DFT results

Q: What does r2SCAN meta-GGA give for BiNb6Pb (space group Pm-3)?
A: The total spin moment per formula unit is 0.00 μB.

Task: estimate the r2SCAN+rVV10 result for AlNaTe2 (space group I-42d).
Answer: total spin moment per formula unit 0.00 μB

Task: estimate the DFT (PBE) result for manganese aluminate spinel.
Answer: total spin moment per formula unit 0.00 μB

Task: estimate the r2SCAN meta-GGA result for Hf2BiS (space group P-6m2).
Answer: total spin moment per formula unit 0.00 μB

Q: What does r2SCAN meta-GGA give for Cu4Ni5V6 (space group P42/mnm)?
A: The total spin moment per formula unit is 0.00 μB.

Q: What does r2SCAN meta-GGA give for InRh2Y (space group Fm-3m)?
A: The total spin moment per formula unit is 0.00 μB.

Task: estimate the r2SCAN meta-GGA result for BNaO4Zr (space group Pnma).
Answer: total spin moment per formula unit 0.00 μB

Task: estimate the DFT (PBEsol) result for hollandite Ir4KO8 (space group I4/m).
Answer: total spin moment per formula unit 0.00 μB

Q: What does DFT (PBE) give for IrRh3 (space group Pnnm)?
A: The total spin moment per formula unit is 0.00 μB.

Task: estimate the DFT-LDA result for Ag9NiTa2 (space group P4/mmm) (remark: doubtful: a missing or small moment may come from starting with too little spin, or none).
Answer: total spin moment per formula unit 0.00 μB

Task: estimate the r2SCAN meta-GGA result for CsY5CoI8 (space group P2/m).
Answer: total spin moment per formula unit 0.00 μB

Task: estimate the HSE03 result for S3SeVW (space group P3m1) (remark: another spin order may be lower).
Answer: total spin moment per formula unit 1.00 μB

Q: What does HSE06 hybrid DFT give for Al2SSi (space group I-42d)?
A: The total spin moment per formula unit is 0.00 μB.

Q: What does rVV10 give for chromium thiophosphate (space group C2/m) (remark: other calculations of this phase find no net moment)?
A: The total spin moment per formula unit is 3.0 μB.

Q: What does DFT (PBE) give for BBe3Ir2Rh2 (space group Cmmm)?
A: The total spin moment per formula unit is 0.00 μB.

Task: estimate the r2SCAN meta-GGA result for Mo2Os (space group Cmcm).
Answer: total spin moment per formula unit 0.00 μB